At the r²SCAN level, Ga8C in P63/mmc shows a volume of 17.4 Å³/atom.
According to r2SCAN with HSE06 band edges, a Sn-for-Bi substitution (SnBi) in kyawthuite (BiSbO4) (at the defect's most favorable μ limit) has a formation energy with Fermi level at valence band top (charge +1) of 0.17 eV, a formation energy with Fermi level at valence band top (charge 0) of 1.81 eV and a formation energy with Fermi level at valence band top (charge -1) of 4.21 eV.
At the HSE06 level, Re5Ag3 in Cmm2 (same cell size and shape as Nb5Ag3) shows a calculated band gap of 0.00 eV.
At the HSE06 level, the complex formed by a P-for-Ge substitution and a Sn-for-Ge substitution (PGe–SnGe) in zinc-blende Si0.5Ge0.5 (ordered alloy phase) (remark: P_Ge–Sn_Ge(+1) can rearrange into a lower defect; shallow levels aren't counted) shows an only stable charge of 1 e.
At the PBEsol level, ZrNbFe2 in P4/mmm shows a longitudinal speed of sound in a polycrystal of 5.632 km/s, a transverse speed of sound in a polycrystal of 2.637 km/s and an elastic Debye temperature of 361.6 K.
According to r2SCAN + spin-orbit coupling, electrons in Ca2TiO4 in Fddd has a Seebeck coefficient at 300 K (doping 1e+18 per cm³) of -446 μV/K, a Seebeck coefficient at 300 K (doping 1e+19 per cm³) of -253 μV/K, a Seebeck coefficient at 300 K (doping 1e+20 per cm³) of -93 μV/K and a Seebeck coefficient at 300 K (doping 1e+21 per cm³) of -24 μV/K.
According to RPA@r2SCAN, SiSe in P63mc has an energy relative to the Cmc21 structure of 676.3 meV/atom.
At the HSE06 level, Si on Y's site next to Zr on Y's site in cubic Y2O3 in Ia-3 shows a binding energy (positive if they attract) (Fermi level at the host's own trapped hole's level) of -0.24 eV, a binding energy (positive if they attract) (Fermi level at mid-gap) of -0.07 eV and a binding energy (positive if they attract) (between neutral defects) of 1.33 eV.